BiCoTeO<sub>6</sub> in P-31c, no. 163; r²SCAN+U; hole effective mass in the ab plane 2.1 mₑ; effective hole mass along the crystallographic c axis 0.97 mₑ
LiPN2 in P43212; DFT-r2SCAN; hole effective mass in the ab plane 1.1 mₑ; effective hole mass along the crystallographic c axis 1.2 mₑ
Na4Np3PuS8 in R-3m; DFT-r2SCAN; hole effective mass in the ab plane 1.0 mₑ
K<sub>2</sub>CdBr<sub>3</sub>Cl in Immm, no. 71; r²SCAN+rVV10; hole effective mass along [010] 1.1 mₑ; effective hole mass along the crystallographic c axis 2.6 mₑ; effective mass of holes in the a direction 13 mₑ
C<sub>18</sub>H<sub>10</sub>S<sub>2</sub> in P2<sub>1</sub>/c, no. 14; r²SCAN+rVV10; hole band mass in a direction inclined at 13° to [100] 0.63 mₑ; hole effective mass along [010] 2.1 mₑ; m<sub>h</sub>* (13° from c*) 2.1 mₑ
Li3FeH7 in Cm; DFT-r2SCAN; m<sub>h</sub>* (7° from c*) 7.2 mₑ; hole band mass in a direction inclined at 7° to [100] 21 mₑ; hole effective mass along [010] 23 mₑ
CaAl<sub>2</sub>(NH<sub>2</sub>)<sub>8</sub> in Pc, no. 7; r²SCAN+rVV10; effective mass of holes in the a direction 1.4 mₑ; hole effective mass along [010] 31 mₑ; effective hole mass along the crystallographic c axis 44 mₑ
LiAgCu<sub>2</sub>O<sub>2</sub> in Ibam, no. 72; DFT-r2SCAN; effective hole mass along the crystallographic c axis 0.63 mₑ; effective mass of holes in the a direction 1.9 mₑ; hole effective mass along [010] 15 mₑ
Rb<sub>3</sub>KNa<sub>2</sub>Br<sub>6</sub> in C2/m, no. 12; r²SCAN+rVV10; hole effective mass at 4 degrees from the crystallographic c direction 3.3 mₑ; hole effective mass along [010] 4.0 mₑ; m<sub>h</sub> at 4° to the (100) plane normal 4.6 mₑ
Cs<sub>5</sub>S<sub>2</sub>F in C2/c, no. 15; r²SCAN+rVV10; m<sub>h</sub>* (10° from c*) 3.7 mₑ; hole effective mass along [010] 12 mₑ; hole band mass in a direction inclined at 10° to [100] 12 mₑ
SrSnSeS in Pmm2, no. 25; r²SCAN+rVV10; hole effective mass along [010] 0.093 mₑ; effective hole mass along the crystallographic c axis 0.23 mₑ; effective mass of holes in the a direction 0.28 mₑ
CsNpTe<sub>2</sub> in R-3m, no. 166; r²SCAN+rVV10; hole effective mass in the ab plane 0.53 mₑ; effective hole mass along the crystallographic c axis 1.9 mₑ
SmH<sub>2</sub>I in R-3m, no. 166; r²SCAN+rVV10; hole effective mass in the ab plane 0.28 mₑ; effective hole mass along the crystallographic c axis 7.5 mₑ
As<sub>2</sub>S<sub>3</sub> in R-3m, no. 166; r²SCAN+rVV10; hole effective mass in the ab plane 0.55 mₑ; effective hole mass along the crystallographic c axis 0.57 mₑ
MnAl<sub>2</sub>I<sub>6</sub>Br<sub>2</sub> in C2/m, no. 12; r²SCAN+U+rVV10; m<sub>h</sub>* at 9° from [10−1] 1.1 mₑ; hole effective mass along [010] 2.0 mₑ; m<sub>h</sub>* at 28° from [101] 4.0 mₑ
C<sub>26</sub>H<sub>6</sub>F<sub>4</sub>N<sub>4</sub>S<sub>4</sub> in P-1, no. 2; r²SCAN+rVV10; hole band mass in a direction inclined at 8° to [100] 4.2 mₑ; m<sub>h</sub>* (19° from c*) 13 mₑ
potassium terbium chloride (K3TbCl6) in P2_1/c; r²SCAN+rVV10; m<sub>h</sub>* (2° from c*) 7.5 mₑ; hole effective mass along [010] 36 mₑ; hole band mass in a direction inclined at 2° to [100] 36 mₑ
CeYSe<sub>3</sub> in Cmcm, no. 63; r²SCAN+rVV10; effective mass of holes in the a direction 4.6 mₑ; hole effective mass along [010] 17 mₑ; effective hole mass along the crystallographic c axis 32 mₑ
KHI in R3m, no. 160; r²SCAN+rVV10; hole effective mass in the ab plane 2.1 mₑ; effective hole mass along the crystallographic c axis 2.7 mₑ
CaMg4S5 in C2/m; DFT-r2SCAN; hole effective mass at 9 degrees from the crystallographic c direction 0.85 mₑ; m<sub>h</sub> at 9° to the (100) plane normal 1.3 mₑ; hole effective mass along [010] 1.5 mₑ
KSr2InBr6 in R3; r²SCAN+rVV10; hole effective mass in the ab plane 7.8 mₑ; effective hole mass along the crystallographic c axis 2.7 mₑ
Tl<sub>2</sub>SeI<sub>2</sub>Br<sub>4</sub> in I4/m, no. 87; r²SCAN+rVV10; hole effective mass in the ab plane 1.2 mₑ; effective hole mass along the crystallographic c axis 1.9 mₑ
Th2N3H in P3m1; DFT-r2SCAN; hole effective mass in the ab plane 0.73 mₑ; effective hole mass along the crystallographic c axis 7.3 mₑ
Mg2(O2)F5 in Cmmm; DFT-r2SCAN; effective hole mass along the crystallographic c axis 4.3 mₑ
K3PbIrO6 in R-3c; DFT-r2SCAN; hole effective mass in the ab plane 21 mₑ; effective hole mass along the crystallographic c axis 0.22 mₑ
AgTaO<sub>2</sub>(SeO<sub>3</sub>) in Pbcm, no. 57; DFT-r2SCAN; effective mass of holes in the a direction 1.8 mₑ; effective hole mass along the crystallographic c axis 15 mₑ
Ba<sub>3</sub>Ta<sub>2</sub>O<sub>8</sub> in R-3m, no. 166; DFT-r2SCAN; hole effective mass in the ab plane 5.1 mₑ; effective hole mass along the crystallographic c axis 3.5 mₑ
LaScO<sub>2</sub>Se in Cmcm, no. 63; DFT-r2SCAN; effective mass of holes in the a direction 0.54 mₑ; effective hole mass along the crystallographic c axis 0.57 mₑ; hole effective mass along [010] 2.7 mₑ
FrHPO<sub>3</sub>F in P-1, no. 2; DFT-r2SCAN; hole mass m<sub>h</sub> at 5° off the b-axis 3.5 mₑ; m<sub>h</sub>* at 15° from [1−1−1] 11 mₑ
Bi3ScMo2O12 in C2/c; DFT-r2SCAN; m<sub>h</sub>* (5° from c*) 1.2 mₑ; hole band mass in a direction inclined at 5° to [100] 2.6 mₑ; hole effective mass along [010] 7.5 mₑ
BaSrFe<sub>4</sub>O<sub>8</sub> in P-31m, no. 162; r²SCAN+U; hole effective mass in the ab plane 6.7 mₑ; effective hole mass along the crystallographic c axis 3.0 mₑ
KAuI<sub>4</sub> in P2<sub>1</sub>/c, no. 14; r²SCAN+rVV10; hole effective mass at 3 degrees from the crystallographic c direction 1.3 mₑ; hole effective mass along [010] 1.8 mₑ; m<sub>h</sub> at 3° to the (100) plane normal 10 mₑ